Nb4AlSb2 (I4/mcm) by r2SCAN => D$_{calc}$ 7.75 g/cm³, ΔE vs. competing phases -15 meV atom⁻¹, cohesive energy 5.32 eV/atom, D(E$_F$) 0.29 per eV per atom
Y$_3$MnAu$_5$ (R-3, No. 148) by r2SCAN => D$_{calc}$ 11.42 g/cm³, ΔE vs. competing phases 16 meV atom⁻¹, cohesive energy 4.45 eV/atom, D(E$_F$) 0.54 per eV per atom
CoAu$_2$Mo$_2$Te$_5$ (R-3m, No. 166) by r2SCAN+rVV10 => D$_{calc}$ 9.01 g/cm³, ΔE vs. competing phases 130 meV atom⁻¹, cohesive energy 3.80 eV/atom, D(E$_F$) 0.30 per eV per atom
Li$_2$BaSnS$_4$ (I-42m, No. 121) by r2SCAN+rVV10 => D$_{calc}$ 3.51 g/cm³, ΔE vs. competing phases -35 meV atom⁻¹, cohesive energy 4.12 eV/atom [experimental value: density = 3.52 g/cm³ (tetragonal, calculated from X-ray cell)]